Computed values

B4 magnesium monosulfide / r2SCAN+D3(BJ)-ATM / cell volume V: 89.59 Å³ / number of formula units Z: 2
cubic Mn2CoSn (space group F-43m) / MACE-MPA-0 (machine-learned potential) / cell volume V: 220.9 Å³ / number of atoms in the cell: 16
hexagonal Ta2Ti2VN5 (space group P-6m2) / GGA-PBEsol / cell volume V (Z = 1): 97.75 Å³
monoclinic BaSn3S4 (space group Cm) / r2SCAN+rVV10 / cell volume V (Z = 2): 419.8 Å³ / volume per atom: 26.24 Å³
In2Al2PSb3 (space group R3m) / PET-OMAD-S (machine-learned potential) / cell volume V (hexagonal axes): 1409 Å³ / number of formula units Z: 6
tetragonal Ti5SnIn2O2 (space group I4/mmm) / BLYP+U / cell volume V (Z = 2): 361.5 Å³ / volume per atom: 18.07 Å³
L12 Mg3In (space group Pm-3m) / PET-OMat-S (machine-learned potential) / cell volume V: 90.30 Å³ / number of formula units Z: 1 / volume per atom: 22.57 Å³
Pb2ThSi2O8 (space group C2/m) / r2SCAN+rVV10 / cell volume V (26 atoms): 356.7 Å³
cubic InTaO4 (indium orthotantalate) (space group F-43m) / MS-PBEl / cell volume V (24 atoms): 719.2 Å³
orthorhombic Y2Zr2Ir4AlGa (space group C222) / HISS / cell volume V: 392.5 Å³ / number of formula units Z: 2
SrRhNiBiSb (space group P4/nmm) / PET-OMat-S (machine-learned potential) / cell volume V (10 atoms): 226.0 Å³
monoclinic CaAu2Sn2 (space group C2/m) / HSE06 / cell volume V (Z = 2): 245.5 Å³ / volume per atom: 24.55 Å³
hexagonal Rb2CdHfSe4 (space group P-6m2) / GGA-PBE / cell volume V (Z = 1): 288.0 Å³ / volume per atom: 36.00 Å³
hexagonal WAu5 (space group P-62m) / r²SCAN / cell volume V: 102.5 Å³ / number of atoms in the cell: 6
rhombohedral Sn2GeSe6 (space group R-3) / rVV10 / cell volume V (hexagonal axes, Z = 3): 698.0 Å³
SnGe (space group F-43m) / PET-MAD-S 1.6 (machine-learned potential) / cell volume V: 232.7 Å³ / number of atoms in the cell: 8
orthorhombic La3GaC (space group Pnma) / GGA-PBEsol / cell volume V: 524.4 Å³ / number of formula units Z: 4 / volume per atom: 26.22 Å³
Zr4SeS (space group C2/m) / GGA-PBEsol / cell volume V: 490.9 Å³ / number of atoms in the cell: 24 / volume per atom: 20.45 Å³
triclinic Ca2IrCrO6 (space group P-1) / PBE+U / cell volume V: 231.8 Å³ / number of atoms in the cell: 20
rhombohedral Sr24Ca7SnO32 (space group R3m) / PBE0 / cell volume V (hexagonal axes): 3168 Å³ / number of atoms in the cell: 192
Mn6FeNi (space group Pm-3) / r²SCAN (remark: doubtful) / cell volume V: 83.07 Å³ / number of atoms in the cell: 8
orthorhombic ordered HfSe0.5S0.5 (space group Imma) / HSE06 / cell volume V: 298.4 Å³ / number of atoms in the cell: 16 / volume per atom: 18.65 Å³
monoclinic PdSeS (space group Pc) / r2SCAN+rVV10 / cell volume V: 123.3 Å³ / number of formula units Z: 2
orthorhombic MgHf2Nb (space group Pmm2) / r²SCAN / cell volume V: 83.78 Å³ / number of atoms in the cell: 4 / volume per atom: 20.94 Å³
cubic Ge3As4 (space group P-43m) / PBEsol+D3(BJ) / cell volume V (Z = 1): 153.1 Å³
ScInZr2C4 (space group Cmmm) / GGA-PBEsol / cell volume V: 205.6 Å³ / number of formula units Z: 2 / volume per atom: 12.85 Å³
monoclinic GaAlB2P4 (space group Pm) / GGA-PBEsol / cell volume V: 125.8 Å³ / number of atoms in the cell: 8
triclinic CsLaGe2Br8 (space group P-1) / r2SCAN+rVV10 / cell volume V (12 atoms): 444.8 Å³ / volume per atom: 37.07 Å³
GaAl3AsSb3 (space group P3m1) / GGA-PBEsol / cell volume V (8 atoms): 221.4 Å³
wurtz-stannite CZSiS / GGA-PBEsol / cell volume V: 280.6 Å³ / number of atoms in the cell: 16
monoclinic AgPCO (space group P21/m) / rVV10 / cell volume V (8 atoms): 157.9 Å³ / volume per atom: 19.74 Å³
Hg2PI (space group P3m1) / GGA-PBEsol / cell volume V (Z = 1): 109.0 Å³ / volume per atom: 27.24 Å³